{"formula": "InRh4Sc3", "sg": "R-3m, No. 166", "xc": "r2SCAN", "field gradient Vzz (In) [×10²¹ V/m²]": 1.23, "field gradient's asymmetry (In)": 0.00, "quadrupole coupling size (In) [MHz]": 23.0, "highest NQR line (In) [MHz]": 3.84}
{"formula": "Ga3Zn3Pd2Rh", "sg": "P-62m, No. 189", "xc": "r2SCAN", "field gradient Vzz (Zn) [×10²¹ V/m²]": 2.34, "field gradient's asymmetry (Zn)": 0.84, "quadrupole coupling size (Zn) [MHz]": 6.90, "highest NQR line (Zn) [MHz]": 1.87, "field gradient Vzz (Ga) [×10²¹ V/m²]": -7.09, "field gradient's asymmetry (Ga)": 0.38}
{"formula": "Ga2Ta3TiC2", "sg": "P3m1, No. 156", "xc": "r2SCAN", "field gradient Vzz (Ti) [×10²¹ V/m²]": 1.69, "field gradient's asymmetry (Ti)": 0.00, "quadrupole coupling size (Ti) [MHz]": 10.1, "highest NQR line (Ti) [MHz]": 2.16}
{"formula": "MoYCa2O6", "sg": "P2_1/c, No. 14", "xc": "r2SCAN+U", "field gradient Vzz (Ca) [×10²¹ V/m²]": -3.05, "field gradient's asymmetry (Ca)": 0.63, "quadrupole coupling size (Ca) [MHz]": 3.01, "highest NQR line (Ca) [MHz]": 0.618, "field gradient Vzz (Y) [×10²¹ V/m²]": 5.15, "field gradient's asymmetry (Y)": 0.79}
{"formula": "Cu10ZrSc", "sg": "Pmmm, No. 47", "xc": "r2SCAN", "field gradient Vzz (Sc) [×10²¹ V/m²]": 3.50, "field gradient's asymmetry (Sc)": 0.07, "quadrupole coupling size (Sc) [MHz]": 18.6, "highest NQR line (Sc) [MHz]": 3.99, "field gradient Vzz (Zr) [×10²¹ V/m²]": 6.56, "field gradient's asymmetry (Zr)": 0.13}
{"formula": "Cr2Mg3O8", "sg": "C222_1, No. 20", "xc": "r2SCAN+U", "field gradient Vzz (Cr) [×10²¹ V/m²]": 7.68, "field gradient's asymmetry (Cr)": 0.57, "quadrupole coupling size (Cr) [MHz]": 27.8, "highest NQR line (Cr) [MHz]": 14.7}
{"formula": "La5AuZn2", "sg": "I4/mcm", "xc": "r2SCAN", "field gradient Vzz (Zn) [×10²¹ V/m²]": 3.54, "field gradient's asymmetry (Zn)": 0.84, "quadrupole coupling size (Zn) [MHz]": 10.5, "highest NQR line (Zn) [MHz]": 2.84}
{"formula": "C6H6ClNO2", "sg": "P2_1/c, No. 14", "xc": "r2SCAN+rVV10", "field gradient Vzz (N) [×10²¹ V/m²]": -3.83, "field gradient's asymmetry (N)": 0.80, "quadrupole coupling size (N) [MHz]": 1.89, "highest NQR line (N) [MHz]": 1.79, "field gradient Vzz (Cl) [×10²¹ V/m²]": 35.9, "field gradient's asymmetry (Cl)": 0.04}
{"formula": "PuThRb2S4", "sg": "P2/m, No. 10", "xc": "r2SCAN+rVV10", "field gradient Vzz (Th) [×10²¹ V/m²]": 14.2, "field gradient's asymmetry (Th)": 0.71, "quadrupole coupling size (Th) [MHz]": 1067, "highest NQR line (Th) [MHz]": 296}
{"formula": "WCrYO6", "sg": "P-31c, No. 163", "xc": "r2SCAN+U", "field gradient Vzz (W) [×10²¹ V/m²]": 8.65, "field gradient's asymmetry (W)": 0.00, "field gradient Vzz (O) [×10²¹ V/m²]": -2.51, "field gradient's asymmetry (O)": 0.80, "quadrupole coupling size (O) [MHz]": 1.55, "highest NQR line (O) [MHz]": 0.425}
{"formula": "GaRhMg2Ba", "sg": "P4/mmm, No. 123", "xc": "r2SCAN", "field gradient Vzz (Ba) [×10²¹ V/m²]": -0.43, "field gradient's asymmetry (Ba)": 0.00, "quadrupole coupling size (Ba) [MHz]": 2.47, "highest NQR line (Ba) [MHz]": 1.23, "field gradient Vzz (Mg) [×10²¹ V/m²]": -3.91, "field gradient's asymmetry (Mg)": 0.29}
{"formula": "AgPt3Sr4", "sg": "Pmm2, No. 25", "xc": "r2SCAN", "field gradient Vzz (Ag) [×10²¹ V/m²]": 8.53, "field gradient's asymmetry (Ag)": 0.55}